Computed values

ZrWB$_{4}$ [#71] | LDA | unit-cell volume 109.5 Å³ | number of atoms in the cell 12